Calculated properties

wurtzite zinc selenide in P63mc, hexagonal, point defect Br_Se
functional: r2SCAN with HSE06 band edges
(1+/0) charge transition level above the VBM: 2.43 eV
donor ionization energy (1+/0): 0.02 eV

calcium thiosilicate in Fddd, orthorhombic, (010) face, 11.9 Å film
functional: N12
surface EA: 3.03 eV

Ca10Al6Ge9 in R-3m, (11-20) surface, ending in Ca over Ge
functional: r2SCAN
E_surf: 0.86 J/m²

GeSiSn2 in R-3m, rhombohedral, -1.2% biaxial strain in the (11-20) plane
functional: r2SCAN
V/N: 27.6 Å³/atom

Mg3Pt2Si2Zn in P3m1, trigonal
functional: PET-OMat-S (machine-learned potential)
minimum optical phonon frequency ω_min at the Γ point (imaginary modes negative): 69.01 cm-1

B2CdGeO6 in R-3, rhombohedral, on the lattice of MgB2GeO6
functional: r2SCAN
average nearest-neighbor distance: 1.487 angstrom
avg. NN distance at the Cd site (6 neighbors): 2.204 angstrom

CuHPO4 in R-3, (10-11) surface, ending in CuHO2 over O and O, from the bulk band edges
functional: r2SCAN
surface EA: 5.94 eV

Zn3BN3 in P63/m
functional: r2SCAN
electronic part of the relative permittivity at the r²SCAN level: 5.01